DFT results

| Formula | Symmetry | Case | Functional | Remark | Result |
|---|---|---|---|---|---|
| V2TiB6 | R-3m, no. 166 | - | LDA | - | computed band-gap energy 0.00 eV |
| ZrHfS4 | C2/m, no. 12 | sheet, 1-layer | PBE+D3(BJ) | - | cleavage energy E_cl 0.40 J/m² |
| Tl-doped SnS (10^19.25 cm⁻³) grown at 250 °C with an anion share of 1 | - | - | r2SCAN | an upper limit | common logarithm of the compensating charge per cubic centimetre 12 |
| ZrPbBa2O6 | P4/mbm, no. 127 | start: r²SCAN | G₀W₀@r2SCAN | - | lowest direct QP gap from one-shot GW starting from r2SCAN 2.11 eV; G₀W₀/r²SCAN gap difference E_g(direct) − E_g(fundamental) 0.00 eV |